formula & symmetry & system & functional & calculated bandgap energy [eV] & experiment \\
\hline
RbSnH$_{3}$ & Pnma, No. 62 & - & hybrid DFT (HSE06) & 3.14 & - \\
ScPd$_{2}$Ga$_{4}$ & R$\bar{3}$m, No. 166 & +2% uniaxial deformation along [11$\bar{2}$0], cell otherwise fixed & hybrid DFT (HSE06) & 0.00 & - \\
ScHf2Co & Cmcm & - & DFT (r2SCAN) & 0.00 & - \\
quartz-type BPO4 & P3121 & - & hybrid DFT (HSE06) & 9.35 & - \\
Ti2CuAs3 & P-4m2 & - & hybrid DFT (HSE06) & 0.00 & - \\
Y2NBi & P4/nmm & -2% biaxial strain in the (110) plane & DFT (PBEsol) & 0.00 & - \\
CH3ON5 & Cc & - & hybrid DFT (HSE06) & 4.50 & - \\
TiClI$_{3}$ & P6$_{3}$mc, No. 186 & under 3 GPa pressure & DFT (r2SCAN) & 1.75 & - \\
K$_{2}$MnIn$_{2}$O$_{6}$ & C2/m, No. 12 & - & hybrid DFT (HSE06) & 3.80 & - \\
HfSn4S4Se6 & P3m1 & -1% biaxial strain in the (0001) plane & GW (G0W0@PBE) & 1.04 & - \\
Cu1 Mg1 O2 & #107 & keeping the MgSnO₂ lattice & LDA (VWN) & 0.00 & - \\
InNb3(PO4)6 & R3 & - & hybrid DFT (HSE06) & 4.61 & - \\
HfAsP & P4/nmm, No. 129 & - & DFT (PBEsol) & 0.00 & - \\
Li$_{2}$H$_{6}$PtO$_{6}$ & P$\bar{3}$, No. 147 & 2D sheet, 2-layer slab & HSE06+D3 & 4.79 & - \\
Ba4Lu6O13 & Iba2 & - & hybrid DFT (HSE06) & 3.79 & - \\
Mg$_{5}$ZnO$_{6}$ & C2/m, No. 12 & - & hybrid DFT (HSE06) & 5.51 & - \\
Ca$_{3}$LaO$_{4}$ & Pm$\bar{3}$m, No. 221 & - & DFT (r2SCAN) & 0.00 & - \\
BaFeSi$_{4}$O$_{10}$ & P4/nmm, No. 129 & - & hybrid DFT (HSE06) & 4.06 & - \\
Ag$_{2}$CeS$_{4}$Tl$_{2}$ & C2/m & - & hybrid DFT (HSE06) & 1.56 & - \\
BaYMn$_{4}$P$_{4}$ & P4/mmm, No. 123 & - & DFT (r2SCAN) & 0.00 & - \\
NaTlHg$_{2}$Cl$_{8}$ & P$\bar{1}$, No. 2 & - & r²SCAN+rVV10 & 2.11 & - \\
CrGeAl2 & I4/mmm & - & PBEsol+DMFT & 0.00 & - \\
C$_{10}$H$_{9}$O$_{3}$N$_{2}$Cl·H$_{2}$O & P1, No. 1 & - & hybrid DFT (HSE06) & 3.78 & - \\
Ge$_{3}$SiO$_{4}$Se$_{4}$ & P$\bar{4}$, No. 81 & - & hybrid DFT (HSE06) & 2.91 & - \\
Pb$_{2}$ZrSnO$_{6}$ & Pmm2, No. 25 & +1% (001) biaxial strain & WC & 2.40 & - \\
Zr$_{2}$TeS$_{3}$ & C2/m, No. 12 & - & hybrid DFT (HSE06) & 0.45 & - \\
C6H9BF3NO & P21/c & - & DFT (LDA) & 3.81 & - \\
Cs$_{2}$Li$_{2}$MgZnS$_{4}$ & C222, No. 21 & - & hybrid DFT (HSE06) & 4.07 & - \\
HfZrIn6 & I4mm & 1 + 1 superlattice & DFT (PBEsol) & 0.00 & - \\
CdHg3S4 & R3m & - & PBE0 & 1.25 & - \\
BaCo(AsO$_{4}$)$_{2}$ & R$\bar{3}$, No. 148 & - & hybrid DFT (HSE06) & 2.77 & - \\
beta-Mo$_{2}$N & - & - & DFT (r2SCAN) & 0.00 & Mo2N (phase not stated): band gap 0 eV (a metal, no gap) \\